Calculations on cubic PtBaGe (space group P213) with HSE06+SOC yield a undoped conductivity over relaxation time (300 K) of 120 ×10¹⁸ per Ω m s, a undoped conductivity over relaxation time (600 K) of 120 ×10¹⁸ per Ω m s and a undoped conductivity over relaxation time (900 K) of 120 ×10¹⁸ per Ω m s.
Calculations on hexagonal Au3Mg6Ba2 (space group P-62m) with r2SCAN meta-GGA yield a states at the Fermi level per eV per atom of its element (Ba 5d) of 0.99 and a states at the Fermi level per eV per atom of its element (Au 5d) of 0.042.
Calculations on interstitial Mg (Mg_i) in L-Mg2NF (under the most favorable growth conditions for the defect) with r2SCAN with HSE06 band edges (remark: further charges may be stable) yield a formation energy with Fermi level in mid gap of 3.39 eV.
Calculations on the Se 3d5/2 photoelectron line of orthorhombic Ag3PSe4 (space group Pmn21) with HSE06 hybrid DFT yield a binding energy from the valence band top of 53.15 eV.
With r2SCAN, against HSE06's band edges, we obtain for an interstitial Ag atom (Ag_i) in cubic Al2BeO4 (space group Fd-3m) a defect's donor level, below the conduction-band bottom of 1.74 eV, a defect's acceptor level, above the valence-band top of 7.56 eV and a defect's deepest level, from the nearer band edge of 1.74 eV.
Calculations on monoclinic Ba2LiNaCl6 (space group P21/c) with r2SCAN+SOC yield a valence spin splitting of 0.00 meV, a valence spin splitting coefficient α of 0.00 eV Å, a conduction spin splitting of 0.00 meV and a conduction spin splitting coefficient α of 0.00 eV Å.
Calculations on zinc-blende HgSe (space group F-43m) with SCAN yield a theoretical band gap of 0.0 eV. Measurements on it find a band gap of 0.0 eV (zero-gap material).
With r2SCAN meta-GGA, we obtain for MgNiAu6 (space group P4/mmm) a theoretical band gap of 0.0 eV.
With r2SCAN meta-GGA, we obtain for monoclinic ZnPdCa3 (space group P21/m) a quadrupole coupling size (Zn) of 7.25 MHz and a highest NQR line (Zn) of 2.12 MHz.
Calculations on trigonal Na3TlTe2O6 (space group P-3) with r2SCAN meta-GGA yield a field gradient Vzz (Tl) of -11.9 ×10²¹ V/m², a field gradient's asymmetry (Tl) of 0.00, a field gradient Vzz (Te) of -40.3 ×10²¹ V/m², a field gradient's asymmetry (Te) of 0.00, a field gradient Vzz (O) of 10.4 ×10²¹ V/m² and a field gradient's asymmetry (O) of 0.03.
Calculations on MgPdF6 (01-12)/TeO3 (01-12) with r2SCAN+rVV10 yield a work of separation of 2.28 J/m², a shortest distance across of 1.92 Å and an interface dipole of -0.283 eV.
With HSE06 hybrid DFT, we obtain for a neutral P antisite on the Ga site (PGa) in orthorhombic Al3GaP3As (space group Amm2) (pure-element reservoirs, 32-atom supercell) (remark: doubtful: it includes the strain energy of another functional's geometry) a defect formation energy of 3.0 eV.
With r2SCAN+rVV10, we obtain for Pnnm CuSe2(010) on Fm-3m BaSe(100) a shortest distance across of 3.08 Å and an interface dipole of 0.88 eV.
With HSE06 hybrid DFT, we obtain for monoclinic NbCa2N3 (space group C2/c) an electronic permittivity of 5.62, a refractive index of 2.37, a birefringence of 0.334, a reflectance below the gap of 0.165 and an electronic polarisability of 13.3 Å³ per formula unit.
Calculations on La3Co7Pd2 (space group R-3m) with r2SCAN meta-GGA yield an energy of formation of -0.1 eV per atom.
Calculations on InAl3AsSb3 (space group Cm) with r2SCAN meta-GGA (remark: without LO-TO splitting) yield a top optical phonon of 345 cm⁻¹.
With r2SCAN meta-GGA, we obtain for rhombohedral Sn7Ba2 (space group R-3m) a resistivity times mean free path along worst axis of 29.0 ×10⁻¹⁶ Ω m².
Calculations on tetragonal GeTe3 (space group P4/mmm) with r2SCAN+rVV10 yield a density of 6.42 g/cm³, an energy above competing phases of 107 meV/atom, a cohesive energy of 2.82 eV/atom and a states at Fermi level of 0.32 per eV per atom.
Calculations on cubic CdCu7 (space group Fm-3m) (external pressure of 10 GPa) with WC yield a density of states within about 0.2 eV of the Fermi level of 0.303 states/eV per atom.
With r2SCAN meta-GGA, we obtain for orthorhombic Ga2Sr2S5 (space group Pbca) (for T = 300 K) a median free path (heat carriers) of 37 nm, a median speed (heat carriers) of 2.4 km/s and a median lifetime (heat carriers) of 13 ps.
Calculations on hexagonal YSi2 (space group P6/mmm) with r2SCAN meta-GGA yield a field gradient Vzz (Y) of -2.30 ×10²¹ V/m², a field gradient's asymmetry (Y) of 0.00, a field gradient Vzz (Si) of -1.95 ×10²¹ V/m² and a field gradient's asymmetry (Si) of 0.00.
Calculations on Ca2Ag4Ga3Al (space group P-4m2) with r2SCAN meta-GGA yield an interband ε2 (3 eV) of 4.7 and an interband ε2 (5 eV) of 4.7.
With r2SCAN+D3(BJ), we obtain for a 2D sheet of orthorhombic ZnSn2O3 (space group Pmmn) (2 layers thick) a cleavage energy of 0.4 J/m².
With r2SCAN meta-GGA, we obtain for orthorhombic ZnNiY (space group Pmma) an interband ε2 (0.5 eV) of 94, an interband ε2 (0.75 eV) of 67, an interband ε2 (1 eV) of 39, an interband ε2 (1.25 eV) of 25, an interband ε2 (1.5 eV) of 22 and an interband ε2 (2 eV) of 17.
With r2SCAN+rVV10 with HSE06 band edges, we obtain for Cu2GeTe3 (010) deposited on GaSb (110) (remark: this method failed a lab check: a barrier's change between two metals on one substrate) an electron barrier of 0.77 eV and a hole barrier of -0.15 eV.
Calculations on Cd4S3Se (space group Cm) with r2SCAN meta-GGA yield a lattice constant a of 15.51 Å, a lattice constant b of 4.208 Å, a lattice constant c of 7.284 Å, a density of 4.945 g/cm³, a mean distance to the nearest neighbour of 2.559 Å and a β of the conventional cell of 118.0 °.
With r2SCAN meta-GGA, we obtain for hexagonal GaSc4N2S (space group P-6m2) a permittivity at 633 nm (ε1) of 4.6 and a permittivity at 633 nm (ε2) of 9.2.
Calculations on tetragonal Ga2InMg3 (space group P4/mmm) with r2SCAN meta-GGA yield an elastic constant (C11) of 81.2 GPa, an elastic constant (C12) of 29.4 GPa, an elastic constant (C13) of 39.3 GPa, an elastic constant (C33) of 83.1 GPa, an elastic constant (C44) of 17.8 GPa and an elastic constant (C66) of 28.0 GPa.
With r2SCAN shifted to the HSE06 gap, we obtain for rhombohedral ZrNF (space group R-3m) a refractive index at 589 nm (across c) of 2.47 and a refractive index at 589 nm (along c) of 2.30.
Calculations on cubic Al2Y6N (space group Fm-3m) with r2SCAN meta-GGA yield a surface energy of the lowest termination of the easiest face of 0.93 J/m² and a work function of the lowest termination of the easiest face of 2.87 eV.
With r2SCAN meta-GGA, we obtain for tetragonal AlMnSi (space group I4mm) (for T = 600 K) a lattice thermal conductivity of 16 W/(m K), an isotopically pure lattice thermal conductivity of 17 W/(m K), a lattice thermal conductivity in 100 nm grains of 13 W/(m K), a lattice thermal diffusivity of 5.0 mm²/s, an isochoric heat capacity of 3.31 MJ/(m³ K) and a heat capacity weighted anharmonic linewidth percent of frequency of 1.1.
Calculations on rhombohedral Y2SiI2 (space group R-3m) with r2SCAN+rVV10 yield an energy of formation of -1.4 eV per atom.